At the rMS-RPBEl level, YZn₄Ga [Cmmm] shows a unit-cell volume (Z = 2) of 205.8 Å³ and a volume per atom of 17.15 Å³. According to DFT (PBE), CdSiSb2 [P4/mmm] has a unit-cell volume of 98.78 Å³, a number of atoms in the cell of 4 and a volume per atom of 24.69 Å³. At the DFT (r2SCAN) level, Li3Cu2ZnIn2 [I-4m2] shows a unit-cell volume of 249.6 Å³ and a number of atoms in the cell of 16. At the DFT (r2SCAN) level, B2 PdAl [Pm3̄m] shows a unit-cell volume (Z = 1) of 28.40 Å³. According to DFT (r2SCAN), barium digermanide (BaGe₂) [P3̄m1] has a unit-cell volume (3 atoms) of 83.82 Å³. According to r2SCAN+rVV10, La₂NI₂ [R3̄m] has a unit-cell volume (hexagonal axes) of 444.3 Å³, a number of formula units Z of 3 and a volume per atom of 29.62 Å³. At the DFT (PBEsol) level, SnGe₆Se₃S₂Te₂ [Imm2] shows a unit-cell volume of 650.2 Å³, a number of formula units Z of 2 and a volume per atom of 23.22 Å³. At the PBE+D3 level, dhcp aluminum [P6₃/mmc] shows a unit-cell volume (4 atoms) of 64.59 Å³ and a volume per atom of 16.15 Å³.